DFT results

We ran r2SCAN with HSE06 band edges on Sr vacancy in Sr2NbN3 [C2/c] (site 8f at 0.24 0.2 0.86, in the growth that favours it most) (remark: further charges may be stable) and found that its formation energy in the 0 charge state with the Fermi level at the valence band maximum is 3.74 eV and its formation energy in the -2 charge state with the Fermi level at the valence band maximum is 6.01 eV.
We ran r2SCAN with HSE06 band edges on an Al dopant on a Ti site in LN-type TiZnO₃ (optimal growth conditions for forming the defect) (remark: further charges may be stable) and found that its formation energy in the +1 charge state with the Fermi level at the valence band maximum is 1.56 eV, its formation energy in the 0 charge state with the Fermi level at the valence band maximum is 2.02 eV and its formation energy in the -1 charge state with the Fermi level at the valence band maximum is 2.65 eV.
When a Cl dopant on an O site in Pt₂Ba₅O₉ [P321] (Wyckoff position 6g (0.18, 0.49, 0.03), chemical potential limit giving the lowest defect formation energy) is calculated with r2SCAN with HSE06 band edges, the formation energy in the 0 charge state with the Fermi level at the valence band maximum is 2.41 eV and the formation energy in the -1 charge state with the Fermi level at the valence band maximum is 4.31 eV.
We ran r2SCAN+rVV10 with HSE06 band edges on an Al dopant on a Ge site in SnGeS₃ [P2₁/c] (optimal growth conditions for forming the defect) (remark: further charges may be stable) and found that its formation energy in the 0 charge state with the Fermi level at the valence band maximum is 0.66 eV and its formation energy in the -1 charge state with the Fermi level at the valence band maximum is 0.86 eV.